First-principles data

BEEF-vdW gives Hf2TiNbGa2 [P-4m2] (compare: mixture) a formation energy in BEEF-vdW of -0.359 eV per atom, a spread of the formation energy over BEEF-vdW's ensemble of 0.076 eV per atom, a spread of the energy above the mixture of its competing phases of 23 meV per atom and a share of the ensemble in which it lies below the mixture of its competing phases of 5 %.
BEEF-vdW gives MnFeSi5 [Cmcm] (compare: mixture) a formation energy in BEEF-vdW of -0.245 eV per atom, a spread of the formation energy over BEEF-vdW's ensemble of 0.176 eV per atom, a spread of the energy above the mixture of its competing phases of 20 meV per atom and a share of the ensemble in which it lies below the mixture of its competing phases of 0.00 %.